DFT results

r2SCAN+rVV10 predicts that C17H9F4N in P-1 has a unit cell volume of 603.3 Å³, a number of atoms in the cell of 62 and a volume per atom of 9.730 Å³. PBE+D3(BJ) gives AlB3N3P in Pmm2, no. 25 a unit cell volume (Z = 1) of 108.7 Å³. DFT-PBEsol gives Rb2CuAuCl2Br4 in I4/mmm, no. 139 a unit cell volume of 580.1 Å³ and a number of atoms in the cell of 20. SCAN gives RbBa2SbO in P4/mmm a unit cell volume of 159.8 Å³ and a number of atoms in the cell of 5.